Formula; Space group; Theory; Result
HfRe2; P6_3/mmc, no. 194; DFT-PBEsol; volume of the unit cell (Z = 4) 202.3 Å³
K3AgCr2O8; P-3m1; PET-MAD-S 1.6 (machine-learned potential); conventional cell volume (14 atoms) 221.3 Å³
Sc2Se2Te; Immm, no. 71; DFT-r2SCAN; "cell volume V (Z = 2) 271.3 Å³; volume per atom 27.13 Å³"
RbBrF2; R-3m, no. 166; DFT-HSE06; "unit cell volume (hexagonal axes, 12 atoms) 334.0 Å³; volume per atom 27.84 Å³"